DFT results

compound  space group  case  method  remark  result
ScNi2(110) on top of InGaAs2(112) [zincblende (110)]  -  -  r2SCAN+rVV10  this method failed a lab check: work of separation  work of separation 2.59 J/m²
ZrHf3O8  P1  at 600 K  r2SCAN meta-GGA  -  median free path (heat carriers) 21 nm; median speed (heat carriers) 3.0 km/s; median lifetime (heat carriers) 5.9 ps
In8RhLa2  P4/mmm  -  r2SCAN meta-GGA  -  nearest neighbours (Rh–In) 2.78 Å; nearest neighbours (In–In) 2.93 Å; nearest neighbours (La–In) 3.32 Å
Li2BeBr4  I-42m  -  PET-OMAD-S (machine-learned potential)  -  volume 25.9 Å³/atom
Li6CoCl8  Fm-3m  -  r2SCAN+U  -  Curie Weiss temperature -7.7 K
Cs4Th2(P2S6)3  P-1  -  r2SCAN+rVV10 shifted to the HSE06 gap  -  onset of direct absorption at 1 per μm 3.64 eV; computed onset above band gap 0.13 eV; onset of direct absorption at 10 per μm 3.90 eV; direct absorption at 589 nm 0.00 per μm; efficiency of an ideal solar cell 0.5 μm thick by direct absorption 0.8 %
LiTi2Ir3  P4/mmm  -  SevenNet-l3i5 (machine-learned potential)  -  shear modulus (Hill average) 58.91 GPa; Young's modulus (Hill average) 163.0 GPa; elastic constant C11 257.5 GPa; elastic constant C12 212.7 GPa; elastic constant C13 210.9 GPa; elastic constant C33 325.8 GPa
Ti3PdAu  I4mm  -  r2SCAN meta-GGA  -  electrons per atom (filled shells, Ti 3d) 2.9; band centre from the Fermi level (filled shells, Ti 3d) -1.30 eV; electrons per atom (filled shells, Pd 4d) 9.3; band centre from the Fermi level (filled shells, Pd 4d) -3.38 eV; electrons per atom (filled shells, Au 5d) 9.6; band centre from the Fermi level (filled shells, Au 5d) -5.21 eV